Simulation summary

When macedonite (PTO) (T = 600 K) is calculated with DFT (r2SCAN), the κ_L is 3.0 W/mK, the κ_lat without phonon-isotope scattering is 3.0 W/mK, the lattice thermal conductivity at a grain size of 100 nm is 2.5 W/mK, the thermal diffusivity due to phonons is 1.0 mm²/s, the isochoric heat capacity per unit volume is 2.94 MJ/(m³ K) and the anharmonic phonon linewidth as a percentage of phonon frequency (weighted by heat capacity) is 7.9. We ran r2SCAN+rVV10 on KPbSb (P6₃mc, hexagonal) and found that its computed minimum direct band gap with spin-orbit coupling is 0.27 eV. We ran DFT (r2SCAN) on Sc₆Al₂N (Fm-3m, cubic) and found that its number of electrons per f.u. not assigned to any atom is 0.73. When ZnIn₂Bi (P4/mmm, tetragonal) is calculated with r2SCAN+rVV10, the zz component of the Zn electric-field-gradient tensor in its principal axis system is -0.53 ×10²¹ V/m², the EFG asymmetry parameter η at the Zn site is 0.00, the Zn NQCC (absolute value) is 1.56 MHz, the highest Zn NQR frequency is 0.467 MHz, the zz component of the Bi electric-field-gradient tensor in its principal axis system is -21.6 ×10²¹ V/m² and the EFG asymmetry parameter η at the Bi site is 0.00. When the Mg₂AsN₃ (1 0 0) surface (Cmc2₁, orthorhombic) (top layer Mg, then N, from the bulk band edges) is calculated with DFT (r2SCAN), the E_vac − E_CBM is 1.30 eV. We ran r2SCAN+SOC on TaGa2Al (I4/mmm) and found that its density of states within about 0.2 eV of the Fermi energy is 0.144 states/eV per atom. We ran DFT (PBEsol) on a neutral H interstitial defect (Hᵢ) in Sc₃Au₂CuZn₃ (P31m, trigonal) (simulation box of 27 atoms) and found that its density of states within about 0.4 eV of the Fermi energy is 0.614 states/eV per atom. We ran r2SCAN+U shifted to the HSE06 gap on ZnNiScO₄ (C2/c, monoclinic) and found that its n_c(589 nm) is 2.61, its index of refraction for b-polarized light (589 nm) is 2.65 and its refractive index at 589 nm normal to the bc plane is 2.82. We ran DFT (r2SCAN) on CuMgTi(PO₄)₃ (R3c, rhombohedral) and found that its computed VBM–CBM gap is 1.07 eV. When Pt₂CuAl (P4/mmm, tetragonal) is calculated with DFT (r2SCAN), the ΔE_f is -0.75 eV per atom. When a H interstitial defect (Hᵢ) in monoclinic bismuth titanate is calculated with r2SCAN with HSE06 band edges (remark: further charges may be stable), the transition level (+/−) above E_v is 3.22 eV and the transition level (+/−) below E_c is 0.61 eV. We ran DFT (r2SCAN) on Cd₃BeO₄ (Pmn2₁, orthorhombic) and found that its mean atomic volume is 13.2 Å³ per atom.